## Ba₃Hf₂O₇ (I4/mmm)
HSE06 results
volume of the unit cell: 379.0 Å³
number of atoms in the cell: 24

## CsLiSO₃·2H₂O (Cm)
r²SCAN+rVV10 results
volume of the unit cell: 295.7 Å³
number of formula units Z: 2

## B₃BeHfNb₃ (Pmm2)
r²SCAN results
volume of the unit cell: 97.76 Å³
number of formula units Z: 1

## palladium silicide (P6₃/mmc)
PBEsol results
volume of the unit cell (Z = 2): 83.46 Å³
volume per atom: 13.91 Å³

## I₅In₂K₃ (C2/m)
LDA results
volume of the unit cell: 787.3 Å³
number of formula units Z: 2

## AuLi₂TaTe₄ (C2/m)
r²SCAN results
volume of the unit cell (16 atoms): 399.8 Å³
volume per atom: 24.99 Å³

## β-triuranium octoxide
rVV10+U results
volume of the unit cell (44 atoms): 706.7 Å³

## tantalum oxyphosphate (Cc)
r²SCAN results
volume of the unit cell (28 atoms): 355.9 Å³
volume per atom: 12.71 Å³